Computed values

| Compound | Symmetry | Functional | Result |
|---|---|---|---|
| NaCa2N | P63/mmc | r²SCAN | cell volume 214.4 Å³; number of atoms in the cell 8 |
| SnGeSe2S2 | P1 | SevenNet-l3i5+D3(BJ) (machine-learned potential) | unit cell volume 315.7 Å³; number of formula units Z 2; volume per atom 26.31 Å³ |
| Cu2MgSnS2Se2 | C2 | r²SCAN | unit cell volume (Z = 2) 355.9 Å³ |
| AuCu2 | I4/mmm | GGA-PBEsol | cell volume (6 atoms) 79.64 Å³ |
| Ba4Rh2AuZn | P-6m2 | r²SCAN+rVV10 | volume of the unit cell 296.0 Å³; number of formula units Z 1 |
| Co4CuAgAl2 | Cmmm | r²SCAN | volume of the unit cell 201.9 Å³; number of atoms in the cell 16; volume per atom 12.62 Å³ |
| CdS | P63mc | MACE-MPA-0 (machine-learned potential) | unit-cell volume (32 atoms) 841.8 Å³; volume per atom 26.30 Å³ |
| CuHg2AlSe3S | Cm | GGA-PBEsol | volume of the conventional unit cell (Z = 2) 382.6 Å³; volume per atom 23.91 Å³ |